Calculations on Ca2SiTe4 in I-42m with GGA-PBEsol yield a unit cell volume of 545.4 Å³, a number of atoms in the cell of 14 and a volume per atom of 38.96 Å³. Calculations on GeN2Zn in R3m with GGA-PBE yield a unit cell volume (hexagonal axes, Z = 3) of 143.8 Å³ and a volume per atom of 11.98 Å³. With r²SCAN, we obtain for Ga2N4SnZn in Pna21 a volume of the unit cell of 395.2 Å³ and a number of atoms in the cell of 32. Calculations on ordered AlAs0.4Sb0.6 in R3m with MACE-MPA-0 (machine-learned potential) yield a cell volume V (hexagonal axes, 30 atoms) of 812.4 Å³. With r²SCAN, we obtain for FeIrMgS4 in Imma a conventional cell volume of 512.1 Å³ and a number of atoms in the cell of 28. Calculations on Nb2CAs MAX phase in P63/mmc with rev-vdW-DF2 yield a unit cell volume of 114.4 Å³ and a number of formula units Z of 2. With r²SCAN, we obtain for CoPt in P4/nmm a volume of the unit cell (Z = 2) of 52.74 Å³. With vdW-DF2, we obtain for CoNi4PdPt2Si4 in I4mm a unit-cell volume (Z = 2) of 325.6 Å³ and a volume per atom of 13.57 Å³. Calculations on CdO6Sb2 in P-31m with r²SCAN yield a cell volume V (Z = 1) of 115.6 Å³. Calculations on Al2InPdSc4 in R-3m with r²SCAN yield a unit cell volume (hexagonal axes, 24 atoms) of 476.4 Å³ and a volume per atom of 19.85 Å³. With SevenNet-l3i5 (machine-learned potential), we obtain for TiCuSb in P63/mmc a unit cell volume of 101.3 Å³ and a number of formula units Z of 2. With r²SCAN, we obtain for GaIn2Zn in R3m a conventional cell volume (hexagonal axes, 12 atoms) of 271.2 Å³ and a volume per atom of 22.60 Å³. With GGA-PBEsol, we obtain for AsNb2P in Cm a unit cell volume of 392.6 Å³ and a number of formula units Z of 6. With r²SCAN, we obtain for antifluorite AsRh2 a unit cell volume (12 atoms) of 184.7 Å³. Calculations on MoN2Nb in P-6m2 with GGA-PBEsol yield a volume of the unit cell of 40.46 Å³, a number of atoms in the cell of 4 and a volume per atom of 10.12 Å³. Calculations on GeSiO4 in C2/m with GGA-PBEsol yield a unit cell volume of 414.7 Å³ and a number of formula units Z of 8. Calculations on B2OsW2 in Pnnm with r²SCAN yield a cell volume (20 atoms) of 223.2 Å³. With r2SCAN+rVV10, we obtain for As2Br12Cs5 in R-3m a cell volume V (hexagonal axes) of 2202 Å³, a number of formula units Z of 3 and a volume per atom of 38.64 Å³. With r²SCAN, we obtain for As6Lu4Rh7 in Im-3m a volume of the unit cell (34 atoms) of 566.1 Å³. With MACE-MPA-0 (machine-learned potential), we obtain for Mn5Si3 in P63/mcm a unit-cell volume (16 atoms) of 188.2 Å³ and a volume per atom of 11.76 Å³. With RPBE+D3, we obtain for zinc-blende GaP in F-43m a unit cell volume (Z = 4) of 168.5 Å³. Calculations on Al3CoGa2Nb3 in P-62m with MACE-MPA-0 (machine-learned potential) yield a unit-cell volume (Z = 1) of 137.1 Å³. Calculations on Ta2VFe in Fm-3m with r²SCAN yield a cell volume of 233.7 Å³ and a number of atoms in the cell of 16. Calculations on 2H-S2Sn with PBE+D3 yield a volume of the unit cell (3 atoms) of 70.76 Å³. Calculations on A15 HgTi3 in Pm-3n with r²SCAN yield a volume of the unit cell (8 atoms) of 138.7 Å³. Calculations on BiKPb in P63mc with PET-OMAD-S (machine-learned potential) yield a unit-cell volume (6 atoms) of 233.5 Å³. Calculations on In5PdSc in P4/mmm with PET-OMAD-S (machine-learned potential) yield a unit cell volume of 152.3 Å³ and a number of formula units Z of 1. Calculations on Co5NbPtTi in Pmm2 with PET-OMat-S (machine-learned potential) yield a unit-cell volume of 99.58 Å³ and a number of atoms in the cell of 8. Calculations on LiNb2Se4 in P-3m1 with r2SCAN+rVV10 yield a cell volume of 137.9 Å³, a number of atoms in the cell of 7 and a volume per atom of 19.70 Å³. With r²SCAN, we obtain for Cd5Hg3SSeTe6 in P1 a unit cell volume of 531.0 Å³ and a number of formula units Z of 1. With GGA-PBEsol, we obtain for CaLiLuS3 in C2/m a volume of the unit cell of 475.4 Å³, a number of formula units Z of 4 and a volume per atom of 19.81 Å³. With r²SCAN, we obtain for CaCdGe in P4/nmm a volume of the conventional unit cell of 142.2 Å³ and a number of formula units Z of 2.